[PBE] zirconium monoarsenide in Fm-3m, no. 225: cell volume V = 163.8 Å³, number of atoms in the cell = 8, volume per atom = 20.47 Å³
[PBEsol] Al1 Co1 Ga1 Y1 in Cmc21, no. 36: conventional cell volume = 270.6 Å³, number of formula units Z = 4, volume per atom = 16.92 Å³
[PBE] Nd1 S6 Ta3 in R32, no. 155: unit cell volume (hexagonal axes) = 629.7 Å³, number of atoms in the cell = 30
[r2SCAN] Ba3Sb2O8 in R-3m: unit cell volume (hexagonal axes) = 684.5 Å³, number of atoms in the cell = 39
[r2SCAN] Li2 Pb1 S1 Se2 in Cmc21, no. 36: cell volume = 613.5 Å³, number of formula units Z = 4, volume per atom = 25.56 Å³
[PET-OMAD-S (machine-learned potential)] In4 S1 Se1 Te2 in Fmm2, no. 42: cell volume (32 atoms) = 905.0 Å³
[r2SCAN] lithium hexafluoroferrate in R-3, no. 148: unit cell volume (hexagonal axes, 60 atoms) = 621.6 Å³
[LDA] L12 Pd3Sn: unit cell volume (4 atoms) = 61.11 Å³, volume per atom = 15.28 Å³
[MACE-MPA-0+D3(BJ) (machine-learned potential)] Ge1 O8 Si1 Sn2 in P3, no. 143: volume of the conventional unit cell = 237.2 Å³, number of formula units Z = 1
[r2SCAN] Be2GeON2 in P-4m2: conventional cell volume (72 atoms) = 607.0 Å³, volume per atom = 8.430 Å³
[PET-MAD-S 1.6 (machine-learned potential)] RaSrCdSb2 in Cmc21: cell volume V (20 atoms) = 737.1 Å³
[r2SCAN] Co4GeSi7 in Fd-3m: unit cell volume = 1223 Å³, number of atoms in the cell = 96
[r2SCAN] O6 Pd1 Pt2 Zn1 in Cmmm, no. 65: cell volume V = 223.0 Å³, number of formula units Z = 2
[r2SCAN] antiperovskite Mn3PdN in Pm-3m, no. 221: volume of the unit cell = 63.00 Å³, number of atoms in the cell = 5
[HSE06] Al1 Cd1 La1 Y1 in F-43m, no. 216: cell volume (Z = 4) = 434.3 Å³
[r2SCAN] Mo1 O6 Ta2 in C2/m, no. 12: unit-cell volume = 422.3 Å³, number of atoms in the cell = 36